With r²SCAN, we obtain for NiCu₄Zn₅ in P4/mmm a colour CIELAB (L*) of 88, a colour CIELAB (a*) of 1, a colour CIELAB (b*) of 31 and a colour CIELAB (C*) of 31.
With r²SCAN, we obtain for Mn₂Pd₅Au₅ in C2/m a field gradient Vzz (Mn) of -0.51 ×10²¹ V/m², a field gradient's asymmetry (Mn) of 0.46, a quadrupole coupling size (Mn) of 4.09 MHz and a highest NQR line (Mn) of 1.18 MHz.
Calculations on HfZrSi2 in Pmc21 with r²SCAN (remark: metallic, and in good metals electrons carry most of the heat) yield a bulk over shear modulus of 1.53, a longitudinal sound speed of 6.08 km/s, a transverse sound speed of 3.59 km/s, a mean sound speed of 3.98 km/s, a Debye temperature of 458 K and a minimum lattice thermal conductivity of 1.1 W/(m K).
Calculations on LiBaTaS4 in P21/m with r2SCAN+rVV10 yield an energy above hull of 89 meV/atom, a cohesive energy of 5.08 eV/atom, a density of 4.21 g/cm³ and a formation energy with spin-orbit coupling of -1.576 eV/atom.
With r2SCAN+U, we obtain for Ca2CoSi2O7 in P-421m a bulk modulus of 97 GPa.
Calculations on C₁₀H₁₇N₇O₂ in P-1 with r2SCAN+rVV10 yield an energy above hull of 291 meV/atom, a cohesive energy of 4.42 eV/atom and a density of 1.42 g/cm³.
With r²SCAN, we obtain for Sr₅Pd₂Ag in I4/mcm a permittivity at 633 nm (ε1) of -6.0 and a permittivity at 633 nm (ε2) of 11.
With r²SCAN, we obtain for disilver sulfide (Ag₂S) in Cmcm an elastic constant (C11) of 118 GPa, an elastic constant (C12) of 55.9 GPa, an elastic constant (C13) of 31.8 GPa, an elastic constant (C22) of 50.8 GPa, an elastic constant (C23) of 19.2 GPa and an elastic constant (C33) of 30.7 GPa.